First-principles data

According to r2SCAN, tetragonal TbRu2P2 (space group I4/mmm, no. 139) has a ΔHf of -1.1 eV per atom.
Measurements on CuSeO3 (orthorhombic, Pbca) find a formation enthalpy of -431.5 kJ/mol (298 K). At the r²SCAN+U+rVV10 level, monoclinic CuSeO3 (space group P21/m, no. 11) shows a ΔHf of -0.8 eV per atom.
Measurements on PrNi (Cmcm) find a formation enthalpy of -56.2 kJ/mol (CrB type). According to r2SCAN, CrB-type PrNi has a ΔHf of -0.2 eV per atom.
At the HSE06 level, CaC4O4 (space group I41/amd) shows a ΔHf of -1.2 eV per atom.
At the r2SCAN level, TiSb2 (space group I4/mcm) shows a ΔHf of -0.4 eV per atom.
According to r2SCAN, orthorhombic Ca3AgIn (space group Cmcm, no. 63) has a ΔHf of -0.3 eV per atom.
According to r2SCAN, CsCl-type VRu (NSP calculation) has a ΔHf of -0.3 eV per atom.
At the r2SCAN level, hexagonal HfPdAs (space group P-62m, no. 189) shows a ΔHf of -0.8 eV per atom.
At the rVV10 level, AgSbAsF12 (space group P1) shows a ΔHf of -2.0 eV per atom.
According to r2SCAN, triclinic Ru3Rh6Pt2 (space group P-1, no. 2) has a ΔHf of 0.0 eV per atom.
At the r²SCAN+rVV10 level, tetragonal Y8SnBi5 (space group I-4, no. 82) shows a ΔHf of -1.0 eV per atom.
According to r2SCAN, tetragonal MgV4Ru5 (space group P4/mmm, no. 123) has a ΔHf of -0.3 eV per atom.
At the r2SCAN level, hexagonal Zr6GeBi2 (space group P-62m, no. 189) shows a ΔHf of -0.6 eV per atom.
According to PBEsol, trigonal Sr3Cu2Zn2Sb4 (space group P-3m1, no. 164) has a ΔHf of -0.6 eV per atom.
At the r2SCAN level, tetragonal CaIrGeSi2 (space group I4mm, no. 107) shows a ΔHf of -0.6 eV per atom.
According to r2SCAN, rhombohedral Nb5C4N (space group R3m, no. 160) has a ΔHf of -0.7 eV per atom.
According to r2SCAN, tetragonal YbAuGaAl2 (space group I4mm, no. 107) has a ΔHf of -0.7 eV per atom.
According to r2SCAN, tetragonal TaNbFe (space group I4mm, no. 107) has a ΔHf of 0.0 eV per atom.
According to r2SCAN, Pb2Sn3HgSe6 (space group Cm) has a ΔHf of -0.5 eV per atom.
At the r2SCAN level, olivine-type Cd2GeO4 shows a ΔHf of -1.6 eV per atom.
According to r2SCAN, Nb3Ga2N (space group P4132) has a ΔHf of -0.7 eV per atom.
At the optB88-vdW level, tetragonal SnPb2CGe2 (space group I-4m2, no. 119) shows a ΔHf of 0.7 eV per atom.
At the r2SCAN level, Mn5Pt6Ga (space group Immm) shows a ΔHf of -0.7 eV per atom.
At the r²SCAN+rVV10 level, orthorhombic Cs2LiGaAs2 (space group Ibam, no. 72) shows a ΔHf of -0.7 eV per atom.
According to r2SCAN, Ba5Ti2N6 (space group P-1) has a ΔHf of -1.2 eV per atom.
At the r²SCAN+rVV10 level, orthorhombic Pb5PoS4 (space group Immm, no. 71) shows a ΔHf of -0.6 eV per atom.
At the r2SCAN level, monoclinic Ir2B3 (space group C2/m, no. 12) shows a ΔHf of -0.1 eV per atom.
According to r²SCAN+rVV10, Na4MgBr6 (space group Cc) has a ΔHf of -1.7 eV per atom.
According to r2SCAN, cubic Y2SbTe (space group Fd-3m, no. 227) has a ΔHf of -1.5 eV per atom.
According to r2SCAN, BaPdPtAl2 (space group P4/nmm) has a ΔHf of -0.9 eV per atom.
At the r²SCAN+rVV10 level, monoclinic La2Zn3P4 (space group P21/m, no. 11) shows a ΔHf of -1.0 eV per atom.
At the r2SCAN level, a random substitutional alloy of W0.25Cr0.75 (space group Im-3m, no. 229) shows a ΔHf of 0.1 eV per atom.